Calculated properties

| Compound | Space group | Theory | States at Fermi level with spin-orbit coupling [per eV per atom] | Cohesive energy with spin-orbit coupling [eV/atom] |
|---|---|---|---|---|
| Nb6WPt | I4/mmm, No. 139 | r2SCAN | 0.74 | 6.53 |